DFT results

triclinic MnC18N5H16O4 (No. 2) / rVV10 / unit cell volume (44 atoms): 416.6 Å³
monoclinic Cs5AuSn4 (No. 8) / DFT-r2SCAN / unit cell volume: 2158 Å³ / number of atoms in the cell: 40 / volume per atom: 53.95 Å³
monoclinic Ga6TeSe5 (No. 8) / PBE+D3(BJ) / unit cell volume (Z = 2): 612.0 Å³
hexagonal YPd2Al3 (No. 191) / DFT-HSE06 / unit cell volume (6 atoms): 104.9 Å³
trigonal TiO2 (No. 154) / SevenNet-0 (machine-learned potential) / unit cell volume (Z = 3): 181.1 Å³
tetragonal V2OF5 (No. 103) / r²SCAN+rVV10 / unit cell volume: 211.7 Å³ / number of formula units Z: 2
orthorhombic YAlS3 (No. 40) / r²SCAN+rVV10 / unit cell volume: 506.8 Å³ / number of atoms in the cell: 20
trigonal CsCrSnCl6 (No. 149) / r²SCAN+U+rVV10 / unit cell volume: 301.1 Å³ / number of formula units Z: 1
tetragonal TbNiRhAs2 (No. 129) / DFT-r2SCAN / unit cell volume (Z = 2): 165.6 Å³
trigonal Pb2ZnSTe2 (No. 156) / DFT-PBE / unit cell volume (Z = 1): 216.4 Å³ / volume per atom: 36.06 Å³
IrCoRhAl4 (Amm2) / OFR2 / unit cell volume (Z = 2): 196.2 Å³
wurtzite ZnO (P63mc) / DFT-r2SCAN / unit cell volume (Z = 2): 47.24 Å³ / volume per atom: 11.81 Å³
monoclinic Eu5Pt2 (No. 15) / DFT-r2SCAN / unit cell volume (28 atoms): 864.9 Å³
tetragonal V13Co3 (No. 123) / MACE-MPA-0 (machine-learned potential) / unit cell volume: 204.5 Å³ / number of atoms in the cell: 16 / volume per atom: 12.78 Å³
rhombohedral La2Au4CdGe (No. 166) / PET-OMat-S (machine-learned potential) / unit cell volume (hexagonal axes): 564.5 Å³ / number of formula units Z: 3
HfZr2Pt4Ge4 (Immm) / DFT-r2SCAN / unit cell volume: 377.2 Å³ / number of formula units Z: 2 / volume per atom: 17.15 Å³